Simulation summary

Compound & Space group & System & observed & Theory & Remark & Result \\
\hline
Ba3In2O5I2 & I4/mmm & - & - & DFT-PBE & - & volume 24 A^3/atom \\
chalcopyrite cadmium tin phosphide & I$\bar{4}$2d & - & density 4.86 g/cm³ (chalcopyrite, from lattice constants) & DFT-r2SCAN & - & mass per unit volume 4.77 g/cm^3; decomposition energy (negative if stable) -26 meV atom⁻¹; crystal binding energy relative to isolated atoms 2.95 eV atom⁻¹ \\
2H graphite (carbon) & - & +2.4% biaxial strain parallel to (0001), zero out-of-plane strain & - & GFN1-xTB (tight binding) & - & energy difference ΔE with respect to the unstrained lattice 43.02 meV atom⁻¹; average in-plane normal stress (+ tensile, − compressive) 31.64 GPa \\
PbU2O4F4 & C2/m & - & - & r2SCAN+rVV10 & - & mass per unit volume 7.97 g/cm^3; decomposition energy (negative if stable) 29 meV atom⁻¹; crystal binding energy relative to isolated atoms 6.06 eV atom⁻¹ \\
GaInSeTe & R3m & atomically thin sheet, 1-layer-thick film & - & HSE06@PBE & doubtful & E$_{vac}$ − E$_{VBM}$ 5.5 eV \\
As$_3$MoTaW & P3m1 & - & - & SevenNet-0 (machine-learned potential) & - & lowest ω$_{opt}$(Γ) (< 0 if imaginary) 69.51 cm-1 \\
rutile GeO2 & P42/mnm & -3.6% biaxial strain in the (001) plane & - & DFT-PBEsol & - & lowest ω$_{opt}$(Γ) (< 0 if imaginary) 131.3 cm-1 \\
Ca2Cd2P2Te & R-3m & - & - & r2SCAN+rVV10 & - & enthalpy of formation -1.1 eV atom⁻¹ \\
I$_2$LaLi & P6$_3$/mmc & - & - & r2SCAN+rVV10 & - & computed band gap 0.0 eV \\
LiAg3Br4 & P-43m & - & - & r2SCAN+rVV10 & - & bulk modulus B 30 GPa \\
Ca$_4$OS$_3$ & Pm$\bar{3}$m & - & - & HSE06+D3(BJ) & - & computed band gap 3.4 eV \\
H$_2$OSi & P2$_1$/m & - & - & r2SCAN+D4 & - & enthalpy of formation -1.1 eV atom⁻¹ \\
Ti3CdC & Pm-3m & - & - & DFT-r2SCAN & - & intrinsic resistivity at 300 K 34 μΩ cm \\
CsK2Zn3As3 & P-62m & - & - & HSEsol & - & enthalpy of formation -0.5 eV atom⁻¹ \\
calcium cyanamide (CaCN$_2$) & R$\bar{3}$m & - & density 2.29 g/cm³ (trigonal, 293 K) & DFT-HSE06 & - & computed min. direct gap 5.59 eV; mass per unit volume 2.28 g/cm^3; decomposition energy (negative if stable) -430 meV atom⁻¹ \\
Co$_4$Fe$_5$Ge$_3$O$_{16}$ & C2 & - & - & DFT-HSE06 & - & computed min. direct gap 0.87 eV; mass per unit volume 5.61 g/cm^3 \\
H$_2$IrSc$_2$ & I4/mmm & - & - & DFT-r2SCAN & - & volume 12 A^3/atom \\
BrGe$_2$P & - & atomically thin sheet & - & DFT-PBEsol & - & cell parameter a 3.729 angstrom; cell parameter along the b axis 4.421 angstrom; mean distance to the closest neighbouring atom 2.480 angstrom; thickness t measured between outermost atomic centres 8.470 angstrom; minimum first-shell distance around Br 2.659 angstrom; maximum distance from Br to its first-shell neighbors 2.659 angstrom \\
As$_2$BGa & P$\bar{4}$m2 & biaxially strained by +2.4% in the (001) plane & - & DFT (LDA) & - & computed minimum vertical band gap 0.588 eV \\
BeRe$_2$Si & P4mm & - & - & PBEsol with the coupling to phonons & - & γ 2.03 mJ/(mol K²) \\
Sb$_2$Se$_5$Sn$_2$ & C2/m & - & - & r2SCAN+rVV10 & - & mass per unit volume 5.78 g/cm^3; decomposition energy (negative if stable) 63 meV atom⁻¹; crystal binding energy relative to isolated atoms 3.20 eV atom⁻¹; DOS at the Fermi level 0.01 per eV per atom \\
Cs3NbO4 & I-42m & no spin & - & DFT-r2SCAN & - & mass per unit volume 4.44 g/cm^3; crystal binding energy relative to isolated atoms 4.81 eV atom⁻¹ \\
Ag$_9$Ge$_2$IO$_8$ & C2/m & - & - & DFT-r2SCAN & - & volume 17 A^3/atom \\
GaSb at a strain of +1.5% & - & - & - & DFT-PBEsol & - & formation energy with respect to the binary compounds 0.0 meV atom⁻¹ \\
BCY & Cmcm & - & - & rev-vdW-DF2 & - & magnetic moment per atom 0.0 μB/atom \\
LiNa$_2$Pb & P6$_3$/mmc & - & - & DFT-r2SCAN & - & volume 28 A^3/atom \\
ClH$_3$Li$_4$ & Pm$\bar{3}$m & - & - & DFT-PBE & - & elastic-constant Debye temperature T$_D$ 708.0 K \\
Ga$_5$N$_6$Sc & R3 & neutral oxygen in an interstitial position (O$_\text{i}$), supercell of 24 atoms & - & DFT-r2SCAN & - & maximum host-atom displacement Δr$_{max}$ 0.614 angstrom \\
Fe2P-type FeMnP & - & - & - & DFT-PBE & - & mass per unit volume 6.82 g/cm^3; decomposition energy (negative if stable) 8 meV atom⁻¹; crystal binding energy relative to isolated atoms 4.65 eV atom⁻¹; DOS at the Fermi level 0.63 per eV per atom \\
Cl$_6$CrCs$_2$Pb & C2/c & - & - & r2SCAN+U+rVV10 & the magnetic order is undecided & largest atomic magnetic moment 3.43 μB; volume magnetization μ$_{0M}$ 0.15 T; magnetic energy difference ΔE = E$_{other}$ − E$_{FM}$ (lowest-energy other order) 0.0 meV per magnetic atom \\
Hf2NbCN2 & P3m1 & - & - & DFT-r2SCAN & - & bulk modulus B 273 GPa \\
Nd2SbTe & P4/mmm & - & - & r2SCAN+rVV10 & - & volume 32 A^3/atom \\